First-principles data

r2SCAN+U predicts that triclinic MgMn5TiP6O24 in P1, No. 1 has a spin splitting between the valence band edges of 0.70 eV and an absolute difference between majority- and minority-spin CBM energies of 1.72 eV.
r²SCAN predicts that rhombohedral SnNb3P6O24 in R3, No. 146 has a spin splitting between the valence band edges of 3.59 eV and an absolute difference between majority- and minority-spin CBM energies of 0.12 eV.
r2SCAN+U+rVV10 predicts that cubic VCs6Cl8 in Fm-3m, No. 225 has a spin splitting between the valence band edges of 2.32 eV and an absolute difference between majority- and minority-spin CBM energies of 0.07 eV.
r2SCAN+U predicts that cubic FeRbFr2F6 in Fm-3m, No. 225 has a spin splitting between the valence band edges of 0.98 eV and an absolute difference between majority- and minority-spin CBM energies of 2.11 eV.
r2SCAN+U gives monoclinic VMnTlF6 in C2, No. 5 a spin splitting between the valence band edges of 1.90 eV and an absolute difference between majority- and minority-spin CBM energies of 1.30 eV.
r2SCAN+U gives monoclinic CrCaBaF7 in P2/c, No. 13 a spin splitting between the valence band edges of 1.70 eV and an absolute difference between majority- and minority-spin CBM energies of 0.83 eV.
r²SCAN gives orthorhombic VSm7O4Se8 in Pbam, No. 55 a spin splitting between the valence band edges of 0.73 eV and an absolute difference between majority- and minority-spin CBM energies of 0.50 eV.
r2SCAN+U+rVV10 gives tetragonal CoHgCl4 in P-42c, No. 112 a spin splitting between the valence band edges of 0.23 eV and an absolute difference between majority- and minority-spin CBM energies of 0.11 eV.
r2SCAN+U gives triclinic RhCu2TeO6 in P-1, No. 2 a spin splitting between the valence band edges of 0.19 eV and an absolute difference between majority- and minority-spin CBM energies of 0.68 eV.
r2SCAN+U predicts that orthorhombic SrNpP2O8 in Cmce, No. 64 has a spin splitting between the valence band edges of 0.45 eV and an absolute difference between majority- and minority-spin CBM energies of 0.88 eV.
r2SCAN+U+rVV10 predicts that Rb3MnIn3Br8 in R-3m has a spin splitting between the valence band edges of 0.01 eV and an absolute difference between majority- and minority-spin CBM energies of 0.04 eV.
r²SCAN gives trigonal RbK2GdP2O8 in P-3m1, No. 164 a spin splitting between the valence band edges of 0.06 eV and an absolute difference between majority- and minority-spin CBM energies of 0.93 eV.
r2SCAN+U gives V9O17 in P-1 a spin splitting between the valence band edges of 1.75 eV and an absolute difference between majority- and minority-spin CBM energies of 1.04 eV.
r2SCAN+U predicts that post-spinel Mn2NaO4 has a spin splitting between the valence band edges of 1.39 eV and an absolute difference between majority- and minority-spin CBM energies of 0.88 eV.
r2SCAN+U predicts that monoclinic Co6Zn4MgO16 in Cm, No. 8 has a spin splitting between the valence band edges of 0.05 eV and an absolute difference between majority- and minority-spin CBM energies of 0.56 eV.
r2SCAN+U predicts that monoclinic PuTlRbCl6 in Cc, No. 9 has a spin splitting between the valence band edges of 0.31 eV and an absolute difference between majority- and minority-spin CBM energies of 1.08 eV.
r²SCAN gives PdGaTeO6 in C2/c a spin splitting between the valence band edges of 0.38 eV and an absolute difference between majority- and minority-spin CBM energies of 0.21 eV.
r2SCAN+U predicts that NiIrF6 in P-31c has a spin splitting between the valence band edges of 0.15 eV and an absolute difference between majority- and minority-spin CBM energies of 2.36 eV.
r2SCAN+U+rVV10 gives triclinic TiICl2 in P-1, No. 2 a spin splitting between the valence band edges of 0.67 eV and an absolute difference between majority- and minority-spin CBM energies of 0.60 eV.
r2SCAN+U+rVV10 predicts that triclinic CoCuBrCl3 in P1, No. 1 has a spin splitting between the valence band edges of 0.06 eV and an absolute difference between majority- and minority-spin CBM energies of 3.83 eV.
r2SCAN+U+rVV10 predicts that orthorhombic chromium(III) oxide chloride in Pmmn, No. 59 has a spin splitting between the valence band edges of 1.61 eV and an absolute difference between majority- and minority-spin CBM energies of 0.96 eV.
r²SCAN predicts that trigonal CmSiBO5 in P31, No. 144 has a spin splitting between the valence band edges of 0.04 eV and an absolute difference between majority- and minority-spin CBM energies of 0.02 eV.
r2SCAN+U predicts that Rb2WF7 in C2/c has a spin splitting between the valence band edges of 2.48 eV and an absolute difference between majority- and minority-spin CBM energies of 0.54 eV.
r2SCAN+U+rVV10 predicts that rhombohedral PaMnBr6 in R-3, No. 148 has a spin splitting between the valence band edges of 2.15 eV and an absolute difference between majority- and minority-spin CBM energies of 0.49 eV.